Calculated properties

Calculations on AlBP2 in R3m (uniaxial strain ε = +1.6% along [0001]) with optB88-vdW yield a wavenumber of the lowest-lying optical phonon at the Brillouin zone centre (negative if imaginary) of 141.8 1/cm.
With PET-OMat-S (machine-learned potential), we obtain for ordered In0.5Sc0.5N in P-4m2 (constrained to the InGaN2 lattice) a wavenumber of the lowest-lying optical phonon at the Brillouin zone centre (negative if imaginary) of 136.9 1/cm.